r2SCAN run on V₃O₇ (C2/c) finished: cell volume = 464.0 Å³, number of formula units Z = 4
r²SCAN+U run on B-V₂O₅ (C2/c) finished: unit cell volume (Z = 4) = 285.6 Å³
r²SCAN+U run on ZrFeF₆ (P-1) finished: conventional cell volume = 124.2 Å³, number of atoms in the cell = 8, volume per atom = 15.52 Å³
MS2 run on NiPrB (P4/nmm) finished: unit cell volume = 104.0 Å³, number of atoms in the cell = 6
r²SCAN+D3(BJ) run on WMoS4 (Cmm2) finished: unit cell volume = 218.2 Å³, number of atoms in the cell = 12
PET-MAD-S 1.6 (machine-learned potential) run on scheelite-type VLuO₄ (I4₁/a) finished: unit cell volume (24 atoms) = 271.4 Å³
PBEsol run on Li₂GeF₆ (P-31m) finished: unit-cell volume (9 atoms) = 88.30 Å³, volume per atom = 9.812 Å³
PBE run on half-Heusler BiNiLu finished: unit cell volume = 266.9 Å³, number of atoms in the cell = 12, volume per atom = 22.24 Å³